Computed values

Calculations on Si substituting for Ge in Pd6Ge2As (space group P31m) (1 in 12) with r²SCAN yield a lattice parameter a of 6.802 angstrom, a cell parameter along the c axis of 3.391 angstrom, a mean dopant-site bond length (CN = 9) of 2.567 angstrom and a relative change in volume per atom of -0.251 %.